DFT results

Formula, Space group, Functional, DOS at EF [per eV per atom]
Zr2O, P-3m1, r2SCAN meta-GGA, 0.28
orthorhombic Ru₅PdGa₆, "Immm, No. 71", r2SCAN meta-GGA, 0.45
tetragonal La₂NiIn₈, "P4/mmm, No. 123", r2SCAN meta-GGA, 0.43
rhombohedral Y₄Pt₃Ag, "R3̄m, No. 166", r2SCAN meta-GGA, 0.58